DFT results

La2CI2 (P-3m1)
functional: PBE
volume of the unit cell (5 atoms): 173.4 Å³

Bi1 Na1 Zn1 (P6₃mc)
functional: r2SCAN+rVV10
volume of the unit cell (Z = 2): 143.9 Å³

BaSrTl4O4 (P2/m)
functional: r2SCAN+D3(BJ)
volume of the unit cell: 215.2 Å³
number of formula units Z: 1

Sr2ZnWO6 (Fm-3m)
functional: PBE
volume of the unit cell (Z = 4): 520.1 Å³

Ba1 Hf1 O6 V2 (P4/mmm)
functional: PBEsol
volume of the unit cell (Z = 1): 111.7 Å³
volume per atom: 11.17 Å³

Cr1 O6 Ru1 Sm1 Sr1 (P2/c)
functional: r2SCAN
volume of the unit cell (Z = 2): 233.0 Å³
volume per atom: 11.65 Å³

Rb2CO3 (P21/c)
functional: r2SCAN
volume of the unit cell: 432.2 Å³
number of formula units Z: 4

Pb1 Si1 Te3 (P3̄1m)
functional: r2SCAN+rVV10
volume of the unit cell: 322.9 Å³
number of atoms in the cell: 10

Ba1 Bi2 O6 (P3̄1m)
functional: r2SCAN
volume of the unit cell: 157.3 Å³
number of atoms in the cell: 9

Ag2 K2 Se1 Te1 (P4mm)
functional: PET-OMat-S+D3(BJ) (machine-learned potential)
volume of the unit cell: 162.7 Å³
number of formula units Z: 1
volume per atom: 27.12 Å³

Er12 Mn2 Sn3 (I4/mmm)
functional: PBE
volume of the unit cell: 905.1 Å³
number of atoms in the cell: 34
volume per atom: 26.62 Å³

O3 Sc1 V1 (Ibca)
functional: r2SCAN+U
volume of the unit cell: 890.4 Å³
number of formula units Z: 16

Lu4Cu6S9 (C2/m)
functional: PBE
volume of the unit cell: 723.1 Å³
number of atoms in the cell: 38

C18H14N4O3 (P-1)
functional: r2SCAN+rVV10
volume of the unit cell (Z = 2): 756.6 Å³

Ni1 Pt1 Ru4 (P3m1)
functional: PET-OMat-S (machine-learned potential)
volume of the unit cell (6 atoms): 82.14 Å³

gray tin (elemental tin)
functional: PBEsol
volume of the unit cell: 279.3 Å³
number of atoms in the cell: 8